Crystal; Space group; Theory; Remark; Result
Hg5O; P-3m1; r²SCAN+rVV10; -; "unit-cell volume 122.1 Å³; number of formula units Z 1"
Y4Fe3O12; P-1; r²SCAN+U; -; "unit-cell volume 221.2 Å³; number of formula units Z 1"
Sc8Sn4TeSe3; R-3m; DFT (PBEsol); -; "unit-cell volume (hexagonal axes) 1088 Å³; number of formula units Z 3"
wurtzite InAs; P63mc; SevenNet-0 (machine-learned potential); -; unit-cell volume (Z = 2) 118.5 Å³
Ga5As4Sb; Imm2; r²SCAN+D3(BJ)-ATM; -; "unit-cell volume 472.2 Å³; number of atoms in the cell 20"
Tb4CoP; P4/mcc; DFT (PBE); -; "unit-cell volume 288.7 Å³; number of atoms in the cell 12"
GeC; R3m; DFT (PBEsol); -; "unit-cell volume (hexagonal axes, 174 atoms) 2068 Å³; volume per atom 11.88 Å³"
Al3InN4; Pmmm; r2SCAN meta-GGA; -; "unit-cell volume (8 atoms) 75.64 Å³; volume per atom 9.455 Å³"
Nb4Co3; P6/mmm; PET-OMat-S (machine-learned potential); -; "unit-cell volume 103.4 Å³; number of atoms in the cell 7; volume per atom 14.78 Å³"
KSnAs; P3m1; r2SCAN meta-GGA; -; "unit-cell volume 95.58 Å³; number of formula units Z 1"
Np2Rh2Sn; P4/mbm; optPBE-vdW; -; "unit-cell volume 211.7 Å³; number of atoms in the cell 10"
Lu3TaO7; P-1; r²SCANh; -; "unit-cell volume 278.3 Å³; number of formula units Z 2"
SnPb3Se4; C2/m; r²SCAN+rVV10; -; unit-cell volume (Z = 4) 993.4 Å³
Fr2TeCl6; Fm-3m; LC-ωPBE; -; "unit-cell volume 1241 Å³; number of formula units Z 4"
AlNbO4; P-4m2; SCAN; -; "unit-cell volume 58.62 Å³; number of atoms in the cell 6"
Fr2K3I2Br3; C2/m; r2SCAN meta-GGA; -; unit-cell volume (20 atoms) 930.9 Å³
NaNbS2; P6_3/mmc; r2SCAN meta-GGA; -; "unit-cell volume (8 atoms) 143.0 Å³; volume per atom 17.88 Å³"
Cs2HfCl6; P-3m1; r²SCAN+rVV10; -; "unit-cell volume (Z = 1) 267.0 Å³; volume per atom 29.67 Å³"
SrMg2Ga2N4; Cm; r2SCAN meta-GGA; -; "unit-cell volume 230.9 Å³; number of atoms in the cell 18"
Nb3V3Al2; I4mm; TM; doubtful: the cell isn't fully relaxed; "unit-cell volume 248.8 Å³; number of atoms in the cell 16; volume per atom 15.55 Å³"
Hf2Ti4Os5Hg; P4/mmm; DFT (PBEsol); -; "unit-cell volume 189.4 Å³; number of atoms in the cell 12"
BaAg2F8; I422; SevenNet-l3i5 (machine-learned potential); -; "unit-cell volume 417.7 Å³; number of atoms in the cell 22"
ZrTiSi2; P-6m2; DFT (PBE); -; "unit-cell volume 71.88 Å³; number of atoms in the cell 4"
rock-salt CrN; -; optB86b-vdW; not the ground state; "unit-cell volume 69.58 Å³; number of formula units Z 4"